DFT results

Ir3Sn (P4/mmm) was studied in PET-OMat-S (machine-learned potential), where its volume of the unit cell (Z = 1) equals 63.44 Å³.
Zr2CN (Pnnm, No. 58) was studied in PET-MAD-S 1.6 (machine-learned potential), where its cell volume V equals 100.5 Å³ and its number of formula units Z equals 2.
Within PET-OMat-S (machine-learned potential), TaMnIrRh (Pmmm, No. 47) is found to have a unit cell volume of 58.69 Å³, a number of atoms in the cell of 4 and a volume per atom of 14.67 Å³.
Pd2Ge (P63/mmc, No. 194) was studied in PET-OMat-S (machine-learned potential), where its unit cell volume equals 91.97 Å³ and its number of atoms in the cell equals 6.
Within r2SCAN+rVV10, Tl2SiSe3 (P-1, No. 2) is found to have a unit cell volume of 342.5 Å³ and a number of atoms in the cell of 12.
Within r2SCAN+rVV10, Sr2PtGaGe2 (Fmmm, No. 69) is found to have a unit cell volume (48 atoms) of 1166 Å³ and a volume per atom of 24.30 Å³.
Within r2SCAN+rVV10, Sn13Te10S3 (R3, No. 146) is found to have a cell volume V (hexagonal axes) of 2378 Å³ and a number of atoms in the cell of 78.
Within PET-OMat-S (machine-learned potential), La2CuGa (Pmm2, No. 25) is found to have a cell volume V (Z = 1) of 99.68 Å³.
Within r²SCAN, LaLu3S8 (P1, No. 1) is found to have a unit cell volume (12 atoms) of 274.3 Å³.
Within GGA-PBEsol, wurtzite indium arsenide is found to have a unit cell volume of 112.3 Å³ and a number of atoms in the cell of 4.
Within GGA-PBEsol, orthorhombic cadmium stannate is found to have a unit cell volume (Z = 2) of 177.0 Å³ and a volume per atom of 12.64 Å³.
Sc2CS (R-3m, No. 166) was studied in r2SCAN+rVV10, where its volume of the conventional unit cell (hexagonal axes) equals 181.7 Å³ and its number of formula units Z equals 3.